| Crystal | Symmetry | Functional | Result |
|---|---|---|---|
| monoclinic AgRuF5 (silver ruthenium fluoride) | C2/c | r2SCAN | nearest neighbours (Ru–F) 1.87 Å; nearest neighbours (Ag–F) 2.38 Å |
| rhombohedral Li2MnNpO6 (lithium manganese neptunium oxide) | R3 | r2SCAN | nearest neighbours (Mn–O) 1.89 Å; nearest neighbours (Li–O) 1.98 Å; nearest neighbours (Np–O) 2.05 Å |